Within r2SCAN with HSE06's shift, amorphous Ti39Si37Hf24 oxide (remark: a learned potential made the glass) is found to have a computed band gap energy by the Tauc method of 4.338 eV and an optical constant n at 633 nm of 1.955.
glassy Ta0.55Ti0.32Sr0.13Ox was studied in r2SCAN with HSE06's shift (remark: a learned potential made the glass), where its computed band gap energy by the Tauc method equals 4.27 eV and its optical constant n at 633 nm equals 2.138.
Within r2SCAN with HSE06's shift, glassy Hf0.58Si0.32Lu0.1Ox (remark: a learned potential made the glass) is found to have a computed band gap energy by the Tauc method of 5.700 eV and an optical constant n at 633 nm of 1.882.
glassy Ga–Si–As–Te (16 at.% Ga, 18 at.% Si, 6 at.% As and 60 at.% Te) was studied in r2SCAN with HSE06's shift (remark: a learned potential made the glass; this method failed a lab check: Tauc gap, between like materials), where its computed band gap energy by the Tauc method equals 0.957 eV.
Within r2SCAN with HSE06's shift, glassy La-Hf-Al-Si-O-N (cation ratio La:Hf:Al:Si = 64:16:12:8, N/(N+O) = 0.11) (remark: a learned potential made the glass) is found to have a computed band gap energy by the Tauc method of 4.17 eV and an optical constant n at 633 nm of 2.062.
glassy Ge–Se (19 at.% Ge and 81 at.% Se) was studied in r2SCAN with HSE06's shift (remark: a learned potential made the glass; this method failed a lab check: Tauc gap, between like materials), where its computed band gap energy by the Tauc method equals 1.736 eV.
Within r2SCAN with HSE06's shift, glassy Ge–Te–Se–S (22 at.% Ge, 5 at.% Te, 66 at.% Se and 7 at.% S) (remark: a learned potential made the glass; this method failed a lab check: Tauc gap, between like materials) is found to have a computed band gap energy by the Tauc method of 1.668 eV.
Within r2SCAN with HSE06's shift, amorphous Hf47Zr27Mg16La10 oxide (remark: a learned potential made the glass) is found to have a computed band gap energy by the Tauc method of 5.343 eV and an optical constant n at 633 nm of 2.059.
glassy Si0.51Ge0.25Sr0.24Ox was studied in r2SCAN with HSE06's shift (remark: a learned potential made the glass), where its computed band gap energy by the Tauc method equals 5.410 eV and its optical constant n at 633 nm equals 1.593.
glassy La0.58Hf0.36Si0.06Ox was studied in r2SCAN with HSE06's shift (remark: a learned potential made the glass), where its computed band gap energy by the Tauc method equals 5.434 eV and its optical constant n at 633 nm equals 2.027.
Within r2SCAN with HSE06's shift, glassy Ta0.59Hf0.29Al0.12Ox (remark: a learned potential made the glass) is found to have a computed band gap energy by the Tauc method of 4.826 eV and an optical constant n at 633 nm of 2.053.
Within r2SCAN with HSE06's shift, glassy Zr-Hf-O-N (cation ratio Zr:Hf = 73:27, N/(N+O) = 0.49) (remark: a learned potential made the glass) is found to have a computed band gap energy by the Tauc method of 3.099 eV and an optical constant n at 633 nm of 2.558.